Computed values

When Y3Ga8Al3 (Immm) is calculated with DFT-r2SCAN, the reflectance at 450 nm is 65 %, the reflectance at 550 nm is 64 %, the reflectance at 633 nm is 67 % and the reflectance at 650 nm is 67 %.
We ran r2SCAN+rVV10 on AgAuSnSe4 (Imma) and found that its reflectance at 450 nm is 28 %, its reflectance at 550 nm is 28 %, its reflectance at 633 nm is 32 % and its reflectance at 650 nm is 32 %.
When CeIrGe (Pnma) is calculated with DFT-r2SCAN, the reflectance at 450 nm is 47 %, the reflectance at 550 nm is 53 %, the reflectance at 633 nm is 53 % and the reflectance at 650 nm is 53 %.
We ran DFT-r2SCAN on LaHf2Rh2 (I4/mmm) and found that its reflectance at 450 nm is 48 %, its reflectance at 550 nm is 51 %, its reflectance at 633 nm is 53 % and its reflectance at 650 nm is 53 %.